crystal	space group	system	functional	remark	result	observed
AlSiP3	Pnma, No. 62	Al vacancy	r2SCAN with HSE06 band edges	further charges may be stable	ε(0/-1) − Ev 0.02 eV; Ec − ε(0/-1) 0.85 eV; ε(-1/-2) − Ev 0.30 eV; Ec − ε(-1/-2) 0.58 eV; ε(-2/-3) − Ev 0.58 eV; Ec − ε(-2/-3) 0.29 eV	-
CdAlSbTe	R3m, No. 160	Cd vacancy	DD-RSH-CAM	further charges may be stable	ε(-1/-2) − Ev 0.83 eV; Ec − ε(-1/-2) 1.15 eV	-
half-Heusler ScPdSb	-	Ge dopant on a Sb site	r2SCAN with HSE06 band edges	-	ε(0/-1) − Ev 0.02 eV; Ec − ε(0/-1) 0.45 eV	-
wurtzite ZnO	P63mc	Cu on Zn's site next to interstitial H	PBE0	-	ε(+1/0) − Ev 2.07 eV	-
Hf3ZrO8	P-1, No. 2	Hf vacancy, 2i site at (0.22, 0.21, 0.48)	r2SCAN with HSE06 band edges	further charges may be stable	ε(+1/0) − Ev 0.78 eV; Ec − ε(+1/0) 4.73 eV; ε(0/-3) − Ev 1.83 eV; Ec − ε(0/-3) 3.68 eV; ε(-3/-4) − Ev 1.95 eV; Ec − ε(-3/-4) 3.56 eV	-
GaN	-	Zn dopant on a Ga site	r2SCAN with HSE06 band edges	further charges may be stable	ε(0/-1) − Ev 0.56 eV; Ec − ε(0/-1) 2.63 eV	GaN (P63mc): defect level above the valence band = 0.4 eV (for Zn, acceptor, Zn on Ga site)
Ca5Bi3F	I4/mcm, No. 140	La dopant on a Ca site, 4c site (0, 0, 0)	HSE06	-	ε(+1/0) − Ev 0.42 eV; Ec − ε(+1/0) 0.00 eV	-
Ca2Al2O5	Fmmm	Cl on O's site, site 16n at 0.22 0 0.11	r2SCAN with HSE06 band edges	further charges may be stable	ε(+1/-1) − Ev 4.79 eV; Ec − ε(+1/-1) 0.37 eV	-
Pb2(BO3)Br	P321, No. 150	Se dopant on a Br site	HSE06	further charges may be stable	ε(+3/+1) − Ev 0.43 eV; Ec − ε(+3/+1) 3.85 eV; ε(+1/0) − Ev 0.94 eV; Ec − ε(+1/0) 3.35 eV; ε(0/-1) − Ev 1.39 eV; Ec − ε(0/-1) 2.89 eV	-
TiO2(B)	-	O vacancy, 4i site at (0.13, 0, 0.5)	HSE06	further charges may be stable	ε(+2/+1) − Ev 3.95 eV; Ec − ε(+2/+1) 0.43 eV	-
Ca4Nb2O9	P21/c	interstitial Ca	r2SCAN with HSE06 band edges	further charges may be stable	ε(+2/+1) − Ev 4.14 eV	-
CaSc2O4	Fd-3m, No. 227	O vacancy	DD-RSH-CAM	further charges may be stable	ε(+2/+1) − Ev 3.88 eV; Ec − ε(+2/+1) 3.51 eV; ε(+1/0) − Ev 5.16 eV; Ec − ε(+1/0) 2.23 eV	-
Sr3Al3Ge2SbO14	P321	Si on Sb's site	HSE06	-	ε(+1/0) − Ev 0.50 eV; Ec − ε(+1/0) 4.97 eV; ε(0/-1) − Ev 1.61 eV; Ec − ε(0/-1) 3.86 eV	-
Ag2CdGeTe3Se	Cm, No. 8	Pr dopant on a Cd site	r2SCAN+rVV10 with HSE06 band edges	4f levels left out	ε(+1/0) − Ev 0.63 eV; Ec − ε(+1/0) 0.01 eV	-
gamma-Mg2SiO4	-	Mg vacancy	r2SCAN with HSE06 band edges	-	ε(-1/-2) − Ev 2.72 eV; Ec − ε(-1/-2) 4.26 eV	-
ZnIn2Se2S2	P1, No. 1	Al dopant on a Zn site	HSE06	-	ε(+1/0) − Ev 2.15 eV; Ec − ε(+1/0) 0.03 eV	-